- Cu2CrS4 in P-42m: r2SCAN+rVV10 cell volume (7 atoms) 138.9 Å³, volume per atom 19.85 Å³
- Bi2SSe in R3m: PBEsol unit cell volume (hexagonal axes) 303.3 Å³, number of formula units Z 3, volume per atom 25.28 Å³
- Hf2Fe6B in Fm-3m: r²SCAN volume of the conventional unit cell 445.9 Å³, number of formula units Z 4
- ScInSi2O7 in C2: PBE volume of the conventional unit cell (Z = 2) 266.4 Å³, volume per atom 12.11 Å³
- NaLi4NBr2 in R-3m: r2SCAN+D3(BJ)-ATM unit cell volume (hexagonal axes, 24 atoms) 387.2 Å³, volume per atom 16.13 Å³
- Ag2GeTe4Zn in I-42m: PET-OMat-S (machine-learned potential) unit cell volume (16 atoms) 505.5 Å³
- GeMn4Si3 in Pm: r²SCAN volume of the unit cell 109.8 Å³, number of atoms in the cell 8
- Hf2NS2 in R-3m: r2SCAN+rVV10 unit cell volume (hexagonal axes, Z = 3) 256.2 Å³
- Ir4W in I4/m: SevenNet-l3i5 (machine-learned potential) unit-cell volume 147.9 Å³, number of atoms in the cell 10, volume per atom 14.79 Å³
- Mg3Ru2 in P4_132: r²SCAN unit cell volume (20 atoms) 330.2 Å³
- Si5Ge2C in P-42m: GFN1-xTB (tight binding) cell volume (8 atoms) 154.4 Å³
- AuCuIn2O4 in C2/m: PBEsol volume of the unit cell 226.4 Å³, number of formula units Z 2